Simulation summary

| formula | space group | system | functional | remark | result |
|---|---|---|---|---|---|
| Ca3SnTe4 | P4/mmm | holes | r2SCAN + spin-orbit coupling | The undoped crystal's own electrons and holes change the coefficient by 10 μV/K or more up to 10¹⁸ per cm³ at 900 K, and the second set's often at heavier doping and lower temperature too. Those values hang on the gap, and on giving electrons and holes the same relaxation time. r2SCAN usually makes a gap too narrow. HSE06 gives these bands a gap of 0.86 eV | highest power factor over relaxation time (with a coefficient of at least 100 microvolt per K, 900 K) 23 ×10¹⁰ W/(m K² s) |
| ordered TaRhGa0.5Al0.5 | P-6m2 | - | PBEsol | - | elastic constant C33 361.2 GPa; elastic constant C44 29.01 GPa; Poisson's ratio (Hill average) 0.368; longitudinal speed of sound in a polycrystal 4.883 km/s; transverse speed of sound in a polycrystal 2.232 km/s; elastic Debye temperature 304.3 K |